{"formula": "MnNiPtIn", "sg": "F-43m", "xc": "r2SCAN", "logarithmic derivative of the magnetic moment with respect to volume": 0.57, "B [GPa]": 152}
{"formula": "Zr5Mn4Al", "sg": "Pmmm", "xc": "r2SCAN", "logarithmic derivative of the magnetic moment with respect to volume": 0.65, "B [GPa]": 90.5}
{"formula": "TaCoRh2", "sg": "P4/mmm", "xc": "r2SCAN", "logarithmic derivative of the magnetic moment with respect to volume": 1.33, "B [GPa]": 247}
{"formula": "Ni3Pt", "sg": "C2/m", "xc": "r2SCAN", "logarithmic derivative of the magnetic moment with respect to volume": 0.95, "B [GPa]": 209}
{"formula": "CoRhGaAl", "sg": "F-43m", "xc": "r2SCAN", "logarithmic derivative of the magnetic moment with respect to volume": 2.30, "B [GPa]": 186}
{"formula": "Mn2CrVSe6", "sg": "R3", "xc": "r2SCAN", "logarithmic derivative of the magnetic moment with respect to volume": 0.54, "B [GPa]": 77.3}
{"formula": "InGaVF6", "sg": "P312", "xc": "r²SCAN+U", "logarithmic derivative of the magnetic moment with respect to volume": 0.00, "B [GPa]": 36.7}
{"formula": "Ho2Co7B3", "sg": "P6/mmm", "xc": "r2SCAN", "remark": "4f moments left out", "logarithmic derivative of the magnetic moment with respect to volume": 1.09, "B [GPa]": 195}
{"formula": "Sc2MnSi2", "sg": "P4/mbm", "xc": "r2SCAN", "logarithmic derivative of the magnetic moment with respect to volume": 0.87, "B [GPa]": 96.0}
{"formula": "FeNi5", "sg": "C2/m", "xc": "r2SCAN", "logarithmic derivative of the magnetic moment with respect to volume": 0.63, "B [GPa]": 211}
{"formula": "Ti6InAl5", "sg": "Immm", "xc": "r2SCAN", "logarithmic derivative of the magnetic moment with respect to volume": 20.3, "B [GPa]": 109}
{"formula": "Sr4MnRuO8", "sg": "P4/mmm", "xc": "r²SCAN+U", "logarithmic derivative of the magnetic moment with respect to volume": 0.71, "B [GPa]": 136}
{"formula": "La5Rh2Ga", "sg": "I4/mcm", "xc": "r2SCAN", "logarithmic derivative of the magnetic moment with respect to volume": 2.25, "B [GPa]": 45.4}
{"formula": "NiSeO2", "sg": "Pm", "xc": "r²SCAN+U", "logarithmic derivative of the magnetic moment with respect to volume": 0.24, "B [GPa]": 46.4}
{"formula": "Ag3GeF8", "sg": "C222", "xc": "r2SCAN", "logarithmic derivative of the magnetic moment with respect to volume": 0.02, "B [GPa]": 22.3}
{"formula": "MgMnTiS4", "sg": "Imma", "xc": "r2SCAN", "logarithmic derivative of the magnetic moment with respect to volume": 0.00, "B [GPa]": 73.7}
{"formula": "Sc6MnAs2", "sg": "P-62m", "xc": "r2SCAN", "logarithmic derivative of the magnetic moment with respect to volume": 0.99, "B [GPa]": 73.9}
{"formula": "Y5Sc4Mg", "sg": "P2/m", "xc": "r2SCAN", "logarithmic derivative of the magnetic moment with respect to volume": 0.56, "B [GPa]": 45.6}
{"formula": "Ti2Cr2AlC3 MAX phase", "xc": "r2SCAN", "logarithmic derivative of the magnetic moment with respect to volume": 1.81, "B [GPa]": 182}
{"formula": "Ta5Mo4Co", "sg": "P4/mmm", "xc": "r2SCAN", "logarithmic derivative of the magnetic moment with respect to volume": 1.44}
{"formula": "GdTa3O9", "sg": "P21/m", "xc": "r2SCAN", "logarithmic derivative of the magnetic moment with respect to volume": 0.02, "B [GPa]": 147}
{"formula": "Mn3Pd12Pt", "sg": "P4/mmm", "xc": "r2SCAN", "logarithmic derivative of the magnetic moment with respect to volume": 0.33, "B [GPa]": 172}
{"formula": "Ti2Co2Sn", "sg": "R-3m", "xc": "r2SCAN", "logarithmic derivative of the magnetic moment with respect to volume": 2.18, "B [GPa]": 136}
{"formula": "SrIrPt", "sg": "Imma", "xc": "r2SCAN", "logarithmic derivative of the magnetic moment with respect to volume": 5.23, "B [GPa]": 146}
{"formula": "MnCoRhSb", "sg": "F-43m", "xc": "r2SCAN", "logarithmic derivative of the magnetic moment with respect to volume": 0.16, "B [GPa]": 172}
{"formula": "HfCoSn", "sg": "P-62m", "xc": "r2SCAN", "logarithmic derivative of the magnetic moment with respect to volume": 1.68, "B [GPa]": 148}
{"formula": "Y2Sc", "sg": "Cm", "xc": "r2SCAN", "logarithmic derivative of the magnetic moment with respect to volume": 0.41, "B [GPa]": 44.2}
{"formula": "Ba3As", "sg": "R-3m", "xc": "r²SCAN+rVV10", "logarithmic derivative of the magnetic moment with respect to volume": -0.03, "B [GPa]": 11.8}
{"formula": "Y8Ru", "sg": "P-62m", "xc": "r2SCAN", "logarithmic derivative of the magnetic moment with respect to volume": 2.82, "B [GPa]": 43.2}
{"formula": "Ti6FeRu", "sg": "I4/mmm", "xc": "r2SCAN", "logarithmic derivative of the magnetic moment with respect to volume": 5.24, "B [GPa]": 138}
{"formula": "orthorhombic triiron boride", "xc": "r2SCAN", "logarithmic derivative of the magnetic moment with respect to volume": 0.77, "B [GPa]": 207}
{"formula": "La4MgFe", "sg": "F-43m", "xc": "r2SCAN", "logarithmic derivative of the magnetic moment with respect to volume": 1.68, "B [GPa]": 29.6}